Simulation summary

According to r2SCAN, IrSc2Ge (space group No. 11) has a 3d-projected electron count per Sc site in the occupied bands of 1.8, a centroid of the occupied Sc 3d PDOS (E_F = 0) of -2.06 eV, a 5d-projected electron count per Ir site in the occupied bands of 8.1, a centroid of the occupied Ir 5d PDOS (E_F = 0) of -2.63 eV, a 4s-projected electron count per Ge site in the occupied bands of 1.5 and a centroid of the occupied Ge 4s PDOS (E_F = 0) of -8.82 eV.
According to r2SCAN, Cu2BaGeS4 (space group No. 23) has a 4p-projected electron count per Ge site in the occupied bands of 2.2, a 3p-projected electron count per S site in the occupied bands of 4.9 and an occupied S 3p band centre relative to the VBM of -3.76 eV.
According to r2SCAN, ZnRhRuTi (space group No. 99) has a 3d-projected electron count per Zn site in the occupied bands of 10 and a centroid of the occupied Zn 3d PDOS (E_F = 0) of -6.88 eV.
According to r2SCAN+rVV10, CdTlKCl4 (space group No. 11) has a 3p-projected electron count per K site in the occupied bands of 6.0, an occupied K 3p band centre relative to the VBM of -11.64 eV, a 6s-projected electron count per Tl site in the occupied bands of 2.0, an occupied Tl 6s band centre relative to the VBM of -2.72 eV, a 6p-projected electron count per Tl site in the occupied bands of 0.7 and a 4d-projected electron count per Cd site in the occupied bands of 10.
At the r2SCAN level, RuCoLaGe2 (space group No. 119) shows a 4d-projected electron count per Ru site in the occupied bands of 7.5, a centroid of the occupied Ru 4d PDOS (E_F = 0) of -2.53 eV, a 4s-projected electron count per Ge site in the occupied bands of 1.3, a centroid of the occupied Ge 4s PDOS (E_F = 0) of -9.22 eV, a 4p-projected electron count per Ge site in the occupied bands of 2.8 and a centroid of the occupied Ge 4p PDOS (E_F = 0) of -3.36 eV.
According to r2SCAN, Pt4La3Si2 (space group No. 12) has a 3p-projected electron count per Si site in the occupied bands of 2.9 and a centroid of the occupied Si 3p PDOS (E_F = 0) of -3.07 eV.
At the r2SCAN+rVV10 level, Bi2Te2S (space group No. 160) shows a 6s-projected electron count per Bi site in the occupied bands of 2.0, an occupied Bi 6s band centre relative to the VBM of -10.60 eV, a 6p-projected electron count per Bi site in the occupied bands of 2.5, a 5s-projected electron count per Te site in the occupied bands of 1.9, an occupied Te 5s band centre relative to the VBM of -10.62 eV and a 5p-projected electron count per Te site in the occupied bands of 4.3.
At the r2SCAN+rVV10 level, Ba8IrPt3 (space group R-3m) shows a 5p-projected electron count per Ba site in the occupied bands of 6.0, a centroid of the occupied Ba 5p PDOS (E_F = 0) of -13.93 eV, a 5d-projected electron count per Ir site in the occupied bands of 8.9, a centroid of the occupied Ir 5d PDOS (E_F = 0) of -1.69 eV, a 5d-projected electron count per Pt site in the occupied bands of 9.5 and a centroid of the occupied Pt 5d PDOS (E_F = 0) of -2.85 eV.
At the r2SCAN+rVV10 level, BiPtSr2N (space group No. 123) shows a 5d-projected electron count per Pt site in the occupied bands of 8.5, a centroid of the occupied Pt 5d PDOS (E_F = 0) of -3.76 eV, a 6s-projected electron count per Bi site in the occupied bands of 1.8, a centroid of the occupied Bi 6s PDOS (E_F = 0) of -10.43 eV, a 6p-projected electron count per Bi site in the occupied bands of 4.5 and a centroid of the occupied Bi 6p PDOS (E_F = 0) of -1.78 eV.
At the r2SCAN level, calcite-type SrCO3 shows a 2p-projected electron count per C site in the occupied bands of 1.4, an occupied C 2p band centre relative to the VBM of -5.79 eV, a 2p-projected electron count per O site in the occupied bands of 4.9 and an occupied O 2p band centre relative to the VBM of -2.94 eV.
According to r2SCAN, RhSrO3 (space group No. 140) has a 4d-projected electron count per Rh site in the occupied bands of 7.0, a centroid of the occupied Rh 4d PDOS (E_F = 0) of -3.67 eV, a 2p-projected electron count per O site in the occupied bands of 5.0 and a centroid of the occupied O 2p PDOS (E_F = 0) of -3.46 eV.
According to r2SCAN, Zn6PdRhBa2 (space group No. 225) has a 5p-projected electron count per Ba site in the occupied bands of 6.0, a centroid of the occupied Ba 5p PDOS (E_F = 0) of -14.25 eV, a 4d-projected electron count per Rh site in the occupied bands of 8.9, a centroid of the occupied Rh 4d PDOS (E_F = 0) of -2.57 eV, a 4d-projected electron count per Pd site in the occupied bands of 9.6 and a centroid of the occupied Pd 4d PDOS (E_F = 0) of -3.51 eV.